First-principles data

According to r2SCAN, HfTiV2O8 (Cm) has a conventional cell volume (24 atoms) of 286.7 Å³.
According to HSE06, PbZn5S4Te2 (R3, No. 146) has a conventional cell volume (hexagonal axes) of 898.6 Å³, a number of formula units Z of 3 and a volume per atom of 24.96 Å³.